- AlNiCrTi (F-43m, cubic), uniaxially strained by +1.2% along [001]: MACE-MPA-0 (machine-learned potential) (remark: without LO-TO splitting) top optical phonon 300 cm-1
- ZrS2I2 (P-1, triclinic): PET-OMAD-S+D3(BJ) (machine-learned potential) (remark: without LO-TO splitting) top optical phonon 531 cm-1
- ScSbO4 (P21/c, monoclinic): PET-OMAD-S (machine-learned potential) (remark: without LO-TO splitting) top optical phonon 737 cm-1
- Pt2AgSi (C2/m, monoclinic): MACE-MPA-0 (machine-learned potential) (remark: without LO-TO splitting) top optical phonon 360 cm-1
- IrBi2SrO6 (P21/c, monoclinic): r²SCAN (remark: has imaginary modes; without LO-TO splitting) top optical phonon 614 cm-1
- MgTiAg4 (Cmmm): HSE (remark: without LO-TO splitting) top optical phonon 248 cm-1
- LaSn (Cmcm): r²SCAN (remark: without LO-TO splitting) top optical phonon 142 cm-1
- marcasite-type RuAs2 (Pnnm): GGA-PBEsol (remark: without LO-TO splitting) top optical phonon 306 cm-1
- InCuBe2Te4 (I-42m, tetragonal): PET-OMat-S (machine-learned potential) (remark: without LO-TO splitting) top optical phonon 446 cm-1
- In4AsPSb2 (Cm), +3.6% shear strain between [010] and [100]: GGA-PBEsol (remark: doubtful: differences from other cells or methods may come from unequal k-meshes, smearings or other settings; without LO-TO splitting) top optical phonon 299 cm-1
- CoAuMnGe (F-43m, cubic): GGA-PBEsol (remark: without LO-TO splitting) top optical phonon 205 cm-1
- In3Mg4Ge (P4/mmm, tetragonal): PET-OMat-S (machine-learned potential) (remark: without LO-TO splitting) top optical phonon 190 cm-1
- SnRhV (F-43m, cubic): r²SCAN (remark: without LO-TO splitting) top optical phonon 228 cm-1
- In2La2TeSe3 (Pm, monoclinic): GGA-PBEsol (remark: without LO-TO splitting) top optical phonon 180 cm-1
- Zn4HgSe2Te3 (R3m, rhombohedral), uniaxially strained by +2.4% along [11-20]: Stillinger-Weber (force field) (remark: without LO-TO splitting) top optical phonon 312 cm-1
- ordered Ta0.5Nb0.5As (Imm2, orthorhombic), (001) in-plane biaxial strain of +2.4%: vdW-DF2 (remark: without LO-TO splitting) top optical phonon 227 cm-1